Computed values

compound & space group & system & theory & remark & result \\
\hline
K2SeSO8 & P1 & - & HSE06 hybrid DFT & doubtful: it relaxed to a cell whose proportions differ from the given one's by over 8% & maximum phonon frequency at Γ (simulation cell) 1306 cm^-1; energy relative to the composition-weighted average of KSO4 and KSeO4 in their P-1 forms 1.733 meV per atom \\
rutile NbO2 & - & - & r2SCAN meta-GGA & - & tensile modulus 268 GPa \\
In2PdHf6 & P-62m & - & r2SCAN meta-GGA & - & N(EF) with SOC 0.71 per eV per atom \\
(NH4)2CrF5·6H2O & P-3c1 & - & r2SCAN+U+rVV10 & - & total magnetic moment per atom 0.1 μB per atom \\
PaNaKI6 & P-31c & - & r2SCAN+rVV10 & - & Js 0.029 T \\
MnGeO3 & Pmma & - & r2SCAN+U & - & B0 192 GPa \\
TaSnTi2O8 & Cmmm & 119Sn nuclear gamma resonance (NGR) spectrum & r2SCAN meta-GGA & - & Sn IS vs. CaSnO3 or SnO2 0.24 mm/s; quadrupole splitting ΔEQ of Sn 0.79 mm/s; Vzz(Sn) -8.83 ×10²¹ V/m²; ηQ(Sn) 0.71 \\
SnBiAcO6 & P-31c & - & r2SCAN meta-GGA & - & Vzz(Sn) 3.43 ×10²¹ V/m²; ηQ(Sn) 0.00; Vzz(O) -7.97 ×10²¹ V/m²; ηQ(O) 0.98; magnitude of CQ(O) 4.93 MHz; highest-frequency O NQR line 1.31 MHz \\